Calculated properties

Formula & Symmetry & Functional & Conventional cell volume [Å³] & Number of atoms in the cell \\
\hline
sulvanite-type copper tantalum telluride & - & r2SCAN+rVV10 & 206.1 & 8 \\
LiCu3TiTe4 & P-43m & HSEsol+SOC & 220.1 & 9 \\